Calculated properties

1. ordered Ba0.75Ca0.25Si2 (R32): r2SCAN volume 24 Å³/atom
2. KSnS4 (P2_1/c): r2SCAN r2SCAN gap without the coupling 1.71 eV; vs expt.: band gap 2.08 eV (monoclinic)